crystal, space group, method, result
Ti4RhC2Se, P-6m2, r²SCAN, "electrons per atom (filled shells, Ti 3d) 2.8; band centre from the Fermi level (filled shells, Ti 3d) -2.84 eV; electrons per atom (filled shells, Rh 4d) 8.4; band centre from the Fermi level (filled shells, Rh 4d) -2.69 eV; electrons per atom (filled shells, C 2p) 3.4; band centre from the Fermi level (filled shells, C 2p) -3.64 eV"
potassium yttrium uranium sulfide K3YU2S6, #12, r2SCAN+rVV10, "electrons per atom (filled shells, S 3p) 4.8; band centre from the Fermi level (filled shells, S 3p) -3.92 eV"